First-principles data

1. α-As2Te3: r2SCAN+rVV10 volume of the unit cell (20 atoms) 587.0 Å³, volume per atom 29.35 Å³
2. tetragonal Ti2Ir (I4/mmm): DFT (r2SCAN) volume of the unit cell 91.42 Å³, number of atoms in the cell 6
3. CaPd2P2 (I4/mmm): PET-OMAD-S (machine-learned potential) volume of the unit cell (Z = 2) 162.8 Å³
4. Na2ZnGeO4 (P2/m): DFT (r2SCAN) volume of the unit cell 82.72 Å³, number of atoms in the cell 8
5. LaPdZn2 (R3m): DFT (r2SCAN) volume of the unit cell (hexagonal axes) 254.6 Å³, number of atoms in the cell 12
6. rutile TiO2: DFT (LDA) volume of the unit cell (Z = 2) 60.35 Å³, volume per atom 10.06 Å³
7. tetragonal ScPd5Se (P4/mmm): DFT (r2SCAN) volume of the unit cell 115.0 Å³, number of atoms in the cell 7
8. tetragonal Au2ZnSiTe4 (I-4): PET-OMAD-S (machine-learned potential) volume of the unit cell 460.1 Å³, number of formula units Z 2, volume per atom 28.76 Å³
9. orthorhombic Nb3CO2 (Amm2): optPBE-vdW volume of the unit cell 145.0 Å³, number of atoms in the cell 12, volume per atom 12.08 Å³
10. orthorhombic NaHSe (Pmn2_1): DFT (PBEsol) volume of the unit cell 113.4 Å³, number of formula units Z 2
11. Ti2NbGe2 (P4/mbm): r2SCAN+SOC volume of the unit cell (Z = 2) 161.5 Å³, volume per atom 16.15 Å³
12. rhombohedral Sn3Ge3N8 (R3): DFT (PBE) volume of the unit cell (hexagonal axes) 567.4 Å³, number of formula units Z 3